Compound & Symmetry & Case & Theory & Result \\
\hline
quaternary Heusler CoFeCrGe & F$\bar{4}$3m, no. 216 & - & DFT (r2SCAN) & lowest zone-center optical phonon frequency (negative if imaginary) 229.3 1/cm \\
Au$_5$Cu$_3$ & P4/mmm, no. 123 & - & DFT (r2SCAN) & interband ε$_2$ at 0.5 eV 43; interband ε$_2$ at 0.75 eV 20; interband ε$_2$ at 1 eV 7.7; interband ε$_2$ at 1.25 eV 3.9; interband ε$_2$ at 1.5 eV 2.2; interband ε$_2$ at 2 eV 6.6 \\
Rh$_8$ZrSb$_2$(001) & Immm, no. 71 & 18.2 Å thick & hybrid DFT (HSE06) & E$_{vac}$ − E$_F$ 4.89 eV \\
dinickel phosphide & Fm$\bar{3}$m, no. 225 & - & DFT (PBEsol) & lowest zone-center optical phonon frequency (negative if imaginary) 240.3 1/cm; electron-phonon coupling constant λ 0.347; electronic mean free path ℓ at 300 K 8.253 nm \\